BaSrSnS4 in Ama2 by BEEF-vdW -> formation energy -1.55 eV atom⁻¹
SrAuH3 in R3m by DFT-LDA (remark: doubtful: it relaxed to a cell whose proportions differ from the given one's by over 8%) -> polycrystalline shear modulus in the Voigt-Reuss-Hill approximation 18.64 GPa, E_Hill 48.68 GPa, elastic tensor component C11 95.01 GPa, elastic tensor component C12 35.10 GPa, elastic tensor component C13 20.35 GPa
SrZr6O2F22 in P63mc by r2SCAN meta-GGA -> calculated band gap 5.50 eV
MgCd4S5 in I-4, Ni on Mg's site, in the growth that favours it most by r2SCAN+rVV10 with HSE06 band edges -> defect formation energy at mid-gap 0.52 eV